Q: What does r2SCAN with HSE06 band edges give for crystalline NbYN2 on amorphous Al2O3 (remark: a learned potential made the glass; doubtful)?
A: The Schottky barrier Φp is 5.135 eV.

Q: What does r2SCAN with HSE06 band edges give for largely disordered LaPt/a-Al2O3, interfacial oxygen 4.5 nm⁻² (remark: a learned potential made the glass; doubtful)?
A: The Schottky barrier Φp is 4.78 eV.

Task: estimate the r2SCAN with HSE06 band edges result for Zr3V on amorphous HfO2 (remark: a learned potential made the glass; doubtful).
Answer: Schottky barrier Φp 4.432 eV

Task: estimate the r2SCAN+rVV10 with HSE06 band edges result for HoTl(110) (Pm-3m) on BiF3(010) (Pnma) (remark: this method failed a lab check: a barrier's change between two metals on one substrate; 4f levels left out).
Answer: Schottky barrier Φp 5.37 eV

Task: estimate the r2SCAN with HSE06 band edges result for crystalline Hf3TaN4/a-HfO2, interfacial oxygen 7 nm⁻² (remark: a learned potential made the glass; doubtful).
Answer: Schottky barrier Φp 3.837 eV

Q: What does r2SCAN with hybrid band edges give for the a-Nb0.7Al0.3O2.2/1L-WSe2 heterojunction (remark: a learned potential made the glass; this method failed its lab check)?
A: The hole injection barrier is 4.133 eV.

Q: What does r2SCAN with HSE06 band edges give for Zn3Ir/a-ZrO2 (remark: a learned potential made the glass; doubtful)?
A: The Schottky barrier Φp is 4.021 eV.

Task: estimate the r2SCAN with HSE06 band edges result for crystalline HfTa on amorphous ZrO2 with 7 O/nm² between them (remark: a learned potential made the glass; doubtful).
Answer: Schottky barrier Φp 4.294 eV

Q: What does r2SCAN with HSE06 band edges give for Mo3Ir/a-HfO2 (remark: a learned potential made the glass; doubtful)?
A: The Schottky barrier Φp is 3.915 eV.

Task: estimate the r2SCAN+rVV10 with HSE06 band edges result for Pnma Pt3Ge2(001) on Fm-3m PbS(111) (remark: this method failed a lab check: a barrier's change between two metals on one substrate).
Answer: Schottky barrier Φp 0.206 eV

Task: estimate the r2SCAN with hybrid band edges result for the a-Si0.6Sr0.4O1.6/4H-SiC heterojunction (remark: a learned potential made the glass).
Answer: hole injection barrier 2.482 eV

Task: estimate the r2SCAN+rVV10 with HSE06 band edges result for VN(100) (Fm-3m) on BiInO3(110) (Pna21) (remark: this method failed a lab check: a barrier's change between two metals on one substrate).
Answer: Schottky barrier Φp 2.56 eV

Q: What does r2SCAN with HSE06 band edges give for LuW/a-HfO2 (remark: a learned potential made the glass; doubtful)?
A: The Schottky barrier Φp is 4.62 eV.

Task: estimate the r2SCAN with HSE06 band edges result for Fe3Al on amorphous SiO2 (remark: a learned potential made the glass; doubtful).
Answer: Schottky barrier Φp 5.304 eV

Q: What does r2SCAN with HSE06 band edges give for largely disordered LuV/a-ZrO2, interfacial oxygen 4.5 nm⁻² (remark: a learned potential made the glass; doubtful)?
A: The Schottky barrier Φp is 4.481 eV.

Q: What does r2SCAN with HSE06 band edges give for Al3Cd/a-Al2O3 (remark: a learned potential made the glass; doubtful)?
A: The Schottky barrier Φp is 4.76 eV.